Formula, Symmetry, Case, Method, Result
corundum (Al2O3), -, zinc-lanthanum pair (Zn(Al)–La(Al)), hybrid DFT (HSE06), transition level ε(+1/0) measured from the VBM 0.69 eV; transition level ε(+1/0) measured down from the CBM 7.42 eV; transition level ε(0/-1) measured from the VBM 1.66 eV; transition level ε(0/-1) measured down from the CBM 6.44 eV
francium neptunium sulfide (Fr2NpS3), C2/c, -, r2SCAN+rVV10, ΔE_f -1.61 eV per atom
NaCrF6, Fm-3m, -, DFT (PBEsol), ΔE_f -2.44 eV per atom
CuTcF7, C2/c, -, r2SCAN shifted to the HSE06 gap, computed absorption edge offset above E_g 0.23 eV; absorption threshold for vertical transitions at α = 10 μm⁻¹ 3.17 eV; optical absorption coefficient for vertical transitions at a wavelength of 589 nm 0.00 per μm; ideal PCE at 0.5 μm absorber thickness (direct transitions only) 7.6 %
RhZnGa4 intermetallic, I4/mcm, -, DFT (r2SCAN), computed band-gap energy 0.00 eV
potassium yttrium vanadium chloride (KYVCl6), P-31c, -, r2SCAN+U+rVV10, computed min. direct gap 3.31 eV
Cu3TaTeSe3, R3m, at 300 K, DFT (r2SCAN), lattice thermal conductivity (k_L) 4.4 W/mK; lattice thermal conductivity κ_l in the absence of isotopic disorder 4.5 W/mK; κ_lat (grain size 100 nm) 2.3 W/mK; lattice component of thermal diffusivity 2.7 mm²/s; isochoric volumetric heat capacity 1.67 MJ/(m³ K); heat-capacity-weighted mean anharmonic linewidth relative to frequency (%) 1.6
Fe3Ge, Pm-3n, -, SCAN, 589 nm reflectivity 62.63 %; refractive index n (λ = 589 nm) 3.505; k (589 nm) 4.150; refractive index n (λ = 193 nm) 1.988; k (193 nm) 2.163